Computed values

LuSnPBr in R3m / rVV10 / volume of the conventional unit cell (hexagonal axes, Z = 3) 336.7 Å³
wolframite-type scandium tantalate / RPBE / volume of the conventional unit cell 146.0 Å³ / number of atoms in the cell 12
Mo₅Ge in Cmmm / DFT (PBEsol) / volume of the conventional unit cell 181.1 Å³ / number of atoms in the cell 12
AgCuAu₂Sn₂ in Cmcm / DFT (PBEsol) / volume of the conventional unit cell (24 atoms) 451.2 Å³
LaPdHgGa2 in I-4m2 / r2SCAN meta-GGA / volume of the conventional unit cell 209.7 Å³ / number of atoms in the cell 10 / volume per atom 20.97 Å³
Tl2EuF8 in I4/mmm / r2SCAN+rVV10 / volume of the conventional unit cell (Z = 2) 330.7 Å³
TaRh in P4/nmm / r2SCAN meta-GGA / volume of the conventional unit cell (Z = 2) 64.08 Å³ / volume per atom 16.02 Å³
marcasite chromium diantimonide / HSE06+D3 (remark: D3 may have made this false) / volume of the conventional unit cell 132.9 Å³ / number of atoms in the cell 6
LaAlCO in R-3m / HSE06 hybrid DFT / volume of the conventional unit cell (hexagonal axes) 367.0 Å³ / number of atoms in the cell 24
In2AlGaSb4 in I-42m / DFT-LDA / volume of the conventional unit cell 488.0 Å³ / number of formula units Z 2
Nb3Mn2Pd in P4/mmm / r2SCAN meta-GGA / volume of the conventional unit cell 89.97 Å³ / number of formula units Z 1
GaAlInBP₄ in Pm / DFT (PBEsol) / volume of the conventional unit cell (8 atoms) 150.4 Å³